Calculated properties

1. CuPt5Zn4 in P4/mmm: r2SCAN meta-GGA Fermi-level density of states g(EF) in the presence of SOC 0.27 per eV per atom, atomization energy per atom with SOC 4.06 eV/atom
2. La2Au3Ga5 in Ibam: r2SCAN meta-GGA Fermi-level density of states g(EF) in the presence of SOC 0.40 per eV per atom
3. Pd6Pt6Sr in Immm: r2SCAN meta-GGA Fermi-level density of states g(EF) in the presence of SOC 1.07 per eV per atom
4. AuCr3Pd12 in P4/mmm: r2SCAN meta-GGA Fermi-level density of states g(EF) in the presence of SOC 1.34 per eV per atom
5. NaNiPuSe3 in Cmcm: r2SCAN meta-GGA Fermi-level density of states g(EF) in the presence of SOC 0.59 per eV per atom
6. KAuTe in P63/mmc: r²SCAN+rVV10 Fermi-level density of states g(EF) in the presence of SOC 0.019 per eV per atom
7. Ca3Au2Zn4 in C2/m: r2SCAN meta-GGA Fermi-level density of states g(EF) in the presence of SOC 0.54 per eV per atom
8. Ni4PdTa in F-43m: r2SCAN meta-GGA Fermi-level density of states g(EF) in the presence of SOC 0.54 per eV per atom
9. Cu6Pd12Ta in R-3: r2SCAN meta-GGA Fermi-level density of states g(EF) in the presence of SOC 0.36 per eV per atom
10. AlCoIrZr in F-43m: r2SCAN meta-GGA Fermi-level density of states g(EF) in the presence of SOC 0.28 per eV per atom, atomization energy per atom with SOC 5.86 eV/atom
11. HfPd in Cmcm: r2SCAN meta-GGA Fermi-level density of states g(EF) in the presence of SOC 0.58 per eV per atom
12. C2GdTa in R-3m: r2SCAN meta-GGA Fermi-level density of states g(EF) in the presence of SOC 0.16 per eV per atom
13. Al2AuCo in P4/mmm: r2SCAN meta-GGA Fermi-level density of states g(EF) in the presence of SOC 0.18 per eV per atom
14. Ir6ScTi5 in Immm: r2SCAN meta-GGA Fermi-level density of states g(EF) in the presence of SOC 0.83 per eV per atom, atomization energy per atom with SOC 6.41 eV/atom
15. Au3Ba2Ga4Pt in P-4m2: r2SCAN meta-GGA Fermi-level density of states g(EF) in the presence of SOC 0.52 per eV per atom
16. Al8Au4BaSi in P4mm: r2SCAN meta-GGA Fermi-level density of states g(EF) in the presence of SOC 0.25 per eV per atom
17. In2Ir2Mg in Immm: r2SCAN meta-GGA Fermi-level density of states g(EF) in the presence of SOC 0.35 per eV per atom
18. PSn2Zr6 in P-62m: r2SCAN meta-GGA Fermi-level density of states g(EF) in the presence of SOC 0.32 per eV per atom
19. La6MnTe2 in P-62m: r²SCAN+rVV10 Fermi-level density of states g(EF) in the presence of SOC 0.91 per eV per atom
20. AgAuPt2 in R3m: r2SCAN meta-GGA Fermi-level density of states g(EF) in the presence of SOC 0.56 per eV per atom
21. Ir3Sc2Zr in Cmmm: r2SCAN meta-GGA Fermi-level density of states g(EF) in the presence of SOC 0.33 per eV per atom, atomization energy per atom with SOC 6.49 eV/atom
22. BiO5Rh2 in Cmcm: r2SCAN meta-GGA Fermi-level density of states g(EF) in the presence of SOC 0.31 per eV per atom
23. CoIr2Ta in P4/mmm: r2SCAN meta-GGA Fermi-level density of states g(EF) in the presence of SOC 0.49 per eV per atom, atomization energy per atom with SOC 6.77 eV/atom
24. Ba2PdPtZn6 in Fm-3m: r2SCAN meta-GGA Fermi-level density of states g(EF) in the presence of SOC 0.39 per eV per atom